DyFe2Al (P-3m1) | r2SCAN+DMFT at 600 K with a fixed double counting | relative resistivity variation (assumed scattering rate 1/τ → 0.1/τ) 5 % | paramagnetic PF (DMFT, 600 K) 0.0 μW/(cm K²) | electronic thermal conductivity κ_e in the paramagnetic state at 600 K from DMFT 9.5 W/mK